Simulation summary

When C<sub>5</sub>H<sub>8</sub>AgBrN<sub>2</sub> (C2/c) is calculated with r2SCAN+rVV10, the energy above hull is 186 meV/atom, the cohesive energy is 4.33 eV/atom and the density is 2.53 g/cm³. When Ni<sub>9</sub>InGa<sub>2</sub> (P4/mmm) is calculated with r2SCAN meta-GGA, the magnetic moment is 0.2 μB/atom. We ran r2SCAN meta-GGA on ordered Mg<sub>0.25</sub>Hg<sub>0.75</sub>Se<sub>0.125</sub>S<sub>0.125</sub>Te<sub>0.75</sub> (Pm) and found that its volume is 33 Å³/atom. We ran r2SCAN meta-GGA on BaGd<sub>2</sub>PdO<sub>5</sub> (P4/mbm) (at 600 K) and found that its frequency below which heat is carried (50%) is 63 cm-1 and its frequency below which heat is carried (90%) is 360 cm-1. We ran r2SCAN+rVV10 on NiBi<sub>3</sub> (Pnma) and found that its elastic constant (C12) is 40.4 GPa, its elastic constant (C22) is 75.9 GPa, its elastic constant (C23) is 36.0 GPa and its elastic constant (C33) is 48.0 GPa. When Cd2Si2AsP3 (C2) is calculated with r2SCAN meta-GGA, the largest Pockels coefficient is 4.07 pm/V, the largest n3r is 129 pm/V and the largest n3r over the permittivity along the field is 10.3 pm/V. We ran r2SCAN meta-GGA on a B atom occupying a C lattice site paired with the Si vacancy in 4H-SiC (remark: B_C–v_Si(-1) can rearrange into a lower defect; B_C–v_Si can rearrange into a lower defect; v_Si can rearrange into a lower defect) and found that its binding energy (positive if they attract) (B_C(-1) + v_Si(0) → B_C–v_Si(-1)) is 1.33 eV. We ran r2SCAN+rVV10 on Pm-3m ZrRh3(110) on I4/mmm Bi2O2Se(103) and found that its shortest distance across is 2.05 Å.